CaNbO3 in Pnma
functional: PBEsol+DMFT
electronic heat capacity coefficient γ: 7.265 mJ/(mol K²)